formula & theory & remark & result \\
\hline
film of GaSb(110) [F$\bar{4}$3m] on HfO$_2$(100) [P4$_2$/nmc] & r2SCAN+rVV10 & - & work of separation W$_{sep}$ 0.843 J/m2; minimum interfacial distance 1.83 Å; dipole-induced potential shift at the interface 1.41 eV \\
I41/amd ScVO4(101) on P-4m2 HgCdTe2(100) [zincblende (110)] & r2SCAN+rVV10 & - & work of separation W$_{sep}$ 0.341 J/m2; minimum interfacial distance 2.45 Å; dipole-induced potential shift at the interface -0.453 eV \\
film of La$_2$Si$_2$O$_7$(011) [P2$_1$/c] on GaP(110) [F$\bar{4}$3m] & r2SCAN+rVV10 & - & work of separation W$_{sep}$ 0.83 J/m2; minimum interfacial distance 1.95 Å; dipole-induced potential shift at the interface -3.11 eV \\
film of Ta(111) [Im$\bar{3}$m] on BaAl$_2$O$_4$(0001) [P6$_3$22] & r2SCAN+rVV10 & this method failed a lab check: work of separation & work of separation W$_{sep}$ 2.17 J/m2 \\